Formula, Symmetry, Method, Result
Pt6TlSn, P4/mmm, r²SCAN, Vzz(Tl) 3.68 ×10²¹ V/m²; asymmetry parameter of the electric field gradient at Tl 0.00; Vzz(Sn) -1.81 ×10²¹ V/m²; asymmetry parameter of the electric field gradient at Sn 0.00
KBiZn4O7, P63mc, r²SCAN, Vzz(K) 0.013 ×10²¹ V/m²; asymmetry parameter of the electric field gradient at K 0.00; absolute value of eQV_zz/h at the potassium nucleus 0.019 MHz; highest K NQR frequency 0.010 MHz; Vzz(Bi) 1.10 ×10²¹ V/m²; asymmetry parameter of the electric field gradient at Bi 0.00
TiNiB3, "Cmcm, #63", r²SCAN, Vzz(Ti) -1.77 ×10²¹ V/m²; asymmetry parameter of the electric field gradient at Ti 0.37; absolute value of eQV_zz/h at the titanium nucleus 10.6 MHz; highest Ti NQR frequency 2.23 MHz; Vzz(Ni) 2.57 ×10²¹ V/m²; asymmetry parameter of the electric field gradient at Ni 0.44
Mn3Ni2RhAs3, Amm2, r²SCAN, Vzz(Ni) -1.68 ×10²¹ V/m²; asymmetry parameter of the electric field gradient at Ni 0.31; absolute value of eQV_zz/h at the nickel nucleus 6.59 MHz; highest Ni NQR frequency 3.35 MHz; Vzz(Rh) 0.83 ×10²¹ V/m²; asymmetry parameter of the electric field gradient at Rh 0.60
LiGa(SO4)2, "C2/m, #12", r²SCAN, Vzz(Li) -0.191 ×10²¹ V/m²; asymmetry parameter of the electric field gradient at Li 0.11; absolute value of eQV_zz/h at the lithium nucleus 0.185 MHz; highest Li NQR frequency 0.093 MHz; Vzz(Ga) -3.07 ×10²¹ V/m²; asymmetry parameter of the electric field gradient at Ga 0.43
Sr2Eu2SnF10, "I4/mmm, #139", r²SCAN, Vzz(Sr) 0.11 ×10²¹ V/m²; asymmetry parameter of the electric field gradient at Sr 0.00; absolute value of eQV_zz/h at the strontium nucleus 0.800 MHz; highest Sr NQR frequency 0.133 MHz; Vzz(Eu) 0.10 ×10²¹ V/m²; asymmetry parameter of the electric field gradient at Eu 0.00
SrPbHg2F8, "I-4m2, #119", r²SCAN, Vzz(Sr) 1.05 ×10²¹ V/m²; asymmetry parameter of the electric field gradient at Sr 0.00; absolute value of eQV_zz/h at the strontium nucleus 7.73 MHz; highest Sr NQR frequency 1.29 MHz; asymmetry parameter of the electric field gradient at Pb 0.00
Co2NiAl9, "Immm, #71", r²SCAN, Vzz(Ni) -1.60 ×10²¹ V/m²; asymmetry parameter of the electric field gradient at Ni 0.52; absolute value of eQV_zz/h at the nickel nucleus 6.27 MHz; highest Ni NQR frequency 3.27 MHz
ZnTi5N6, "C2/m, #12", r²SCAN, Vzz(Zn) -0.19 ×10²¹ V/m²; asymmetry parameter of the electric field gradient at Zn 0.69; absolute value of eQV_zz/h at the zinc nucleus 0.573 MHz; highest Zn NQR frequency 0.160 MHz
BaSr3Pu2N6, "C2/m, #12", r²SCAN, Vzz(Ba) -36.4 ×10²¹ V/m²; asymmetry parameter of the electric field gradient at Ba 0.27; absolute value of eQV_zz/h at the barium nucleus 208 MHz; highest Ba NQR frequency 105 MHz
sodium yttrium pyrophosphate, "P2_1, #4", r²SCAN, Vzz(Na) -0.46 ×10²¹ V/m²; asymmetry parameter of the electric field gradient at Na 0.84; absolute value of eQV_zz/h at the sodium nucleus 1.15 MHz; highest Na NQR frequency 0.639 MHz; Vzz(Y) -5.37 ×10²¹ V/m²; asymmetry parameter of the electric field gradient at Y 0.82
Na4LaSc3Se8, R-3m, r²SCAN, Vzz(La) 3.81 ×10²¹ V/m²; asymmetry parameter of the electric field gradient at La 0.00; absolute value of eQV_zz/h at the lanthanum nucleus 19.0 MHz; highest La NQR frequency 4.06 MHz; Vzz(Sc) 0.66 ×10²¹ V/m²; asymmetry parameter of the electric field gradient at Sc 0.99
C15H8F5NO3, "P2_1, #4", r2SCAN+rVV10, Vzz(N) -11.9 ×10²¹ V/m²; asymmetry parameter of the electric field gradient at N 0.96; absolute value of eQV_zz/h at the nitrogen nucleus 5.86 MHz; highest N NQR frequency 5.80 MHz
HoSnGe, "Cmcm, #63", r²SCAN, Vzz(Sn) -17.2 ×10²¹ V/m²; asymmetry parameter of the electric field gradient at Sn 0.14; Vzz(Ge) -10.9 ×10²¹ V/m²; asymmetry parameter of the electric field gradient at Ge 0.67; absolute value of eQV_zz/h at the germanium nucleus 51.7 MHz; highest Ge NQR frequency 8.29 MHz
KNiPuS3, "Cmcm, #63", r²SCAN, Vzz(K) -0.50 ×10²¹ V/m²; asymmetry parameter of the electric field gradient at K 0.48; absolute value of eQV_zz/h at the potassium nucleus 0.723 MHz; highest K NQR frequency 0.375 MHz; Vzz(Ni) -11.0 ×10²¹ V/m²; asymmetry parameter of the electric field gradient at Ni 0.33
C4H4B2N20, "P-1, #2", r2SCAN+rVV10, Vzz(B) 0.65 ×10²¹ V/m²; asymmetry parameter of the electric field gradient at B 0.22; absolute value of eQV_zz/h at the boron nucleus 0.634 MHz; highest B NQR frequency 0.319 MHz
Cu2TiS3, C2/m, r²SCAN, Vzz(Ti) -3.48 ×10²¹ V/m²; asymmetry parameter of the electric field gradient at Ti 0.28; absolute value of eQV_zz/h at the titanium nucleus 20.8 MHz; highest Ti NQR frequency 4.42 MHz
AgNiAuO4, "Imma, #74", r2SCAN+U, Vzz(Ag) -4.35 ×10²¹ V/m²; Vzz(Ni) 6.58 ×10²¹ V/m²; asymmetry parameter of the electric field gradient at Ni 0.12; absolute value of eQV_zz/h at the nickel nucleus 25.8 MHz; highest Ni NQR frequency 12.9 MHz
CuAgAl, "C2/m, #12", r²SCAN, Vzz(Al) -0.57 ×10²¹ V/m²; asymmetry parameter of the electric field gradient at Al 0.72; absolute value of eQV_zz/h at the aluminum nucleus 2.01 MHz; highest Al NQR frequency 0.558 MHz
CuMgPdF6, "P4_2nm, #102", r2SCAN+U, Vzz(Cu) 31.0 ×10²¹ V/m²; asymmetry parameter of the electric field gradient at Cu 0.19; absolute value of eQV_zz/h at the copper nucleus 165 MHz; highest Cu NQR frequency 82.9 MHz; Vzz(Mg) -0.98 ×10²¹ V/m²; asymmetry parameter of the electric field gradient at Mg 0.87
Ce2N2S, "P-3m1, #164", r²SCAN, Vzz(S) 1.46 ×10²¹ V/m²; asymmetry parameter of the electric field gradient at S 0.00; absolute value of eQV_zz/h at the sulfur nucleus 2.45 MHz; highest S NQR frequency 1.22 MHz
SrBiO2Cl, "Cmcm, #63", r²SCAN, Vzz(Sr) 3.82 ×10²¹ V/m²; asymmetry parameter of the electric field gradient at Sr 0.33; absolute value of eQV_zz/h at the strontium nucleus 28.2 MHz; highest Sr NQR frequency 4.65 MHz; Vzz(Bi) -42.5 ×10²¹ V/m²; asymmetry parameter of the electric field gradient at Bi 0.30
SrCaNi(PO4)2, "P-1, #2", r2SCAN+U, Vzz(Sr) 6.08 ×10²¹ V/m²; asymmetry parameter of the electric field gradient at Sr 0.88; absolute value of eQV_zz/h at the strontium nucleus 44.8 MHz; highest Sr NQR frequency 6.98 MHz; Vzz(Ca) -2.52 ×10²¹ V/m²; asymmetry parameter of the electric field gradient at Ca 0.34
C12H19BO3, "P-1, #2", r2SCAN+rVV10, Vzz(B) 3.05 ×10²¹ V/m²; asymmetry parameter of the electric field gradient at B 0.48; absolute value of eQV_zz/h at the boron nucleus 2.99 MHz; highest B NQR frequency 1.55 MHz
LiMg4Fe2H13, "P6_3/mmc, #194", r²SCAN, Vzz(Li) -0.28 ×10²¹ V/m²; asymmetry parameter of the electric field gradient at Li 0.00; absolute value of eQV_zz/h at the lithium nucleus 0.267 MHz; highest Li NQR frequency 0.133 MHz; Vzz(Fe) 0.25 ×10²¹ V/m²; asymmetry parameter of the electric field gradient at Fe 0.00
Pt3Cu2, "P-3m1, #164", r²SCAN, Vzz(Cu) -2.08 ×10²¹ V/m²; asymmetry parameter of the electric field gradient at Cu 0.00; absolute value of eQV_zz/h at the copper nucleus 11.0 MHz; highest Cu NQR frequency 5.52 MHz
Sr5Cr3O12F, "P2_1, #4", r2SCAN+U, Vzz(F) -0.91 ×10²¹ V/m²; asymmetry parameter of the electric field gradient at F 0.02
Ra4CaCu2O6(CO3), "Amm2, #38", r2SCAN+U, Vzz(C) 3.11 ×10²¹ V/m²; asymmetry parameter of the electric field gradient at C 0.00
LaAl3O6, C2/c, r²SCAN, Vzz(La) -25.5 ×10²¹ V/m²; asymmetry parameter of the electric field gradient at La 0.58; absolute value of eQV_zz/h at the lanthanum nucleus 127 MHz; highest La NQR frequency 26.2 MHz
La3Ni7Al2, R-3m, r²SCAN, Vzz(Al) -2.39 ×10²¹ V/m²; asymmetry parameter of the electric field gradient at Al 0.00; absolute value of eQV_zz/h at the aluminum nucleus 8.47 MHz; highest Al NQR frequency 2.54 MHz
CuZnAs2O7, "P2_1/c, #14", r2SCAN+U, Vzz(Cu) -18.8 ×10²¹ V/m²; asymmetry parameter of the electric field gradient at Cu 0.60; absolute value of eQV_zz/h at the copper nucleus 100 MHz; highest Cu NQR frequency 53.0 MHz; Vzz(Zn) 4.46 ×10²¹ V/m²; asymmetry parameter of the electric field gradient at Zn 0.27
AgAuSn2Te4, "P2/m, #10", r2SCAN+rVV10, Vzz(Ag) 0.86 ×10²¹ V/m²; asymmetry parameter of the electric field gradient at Ag 0.26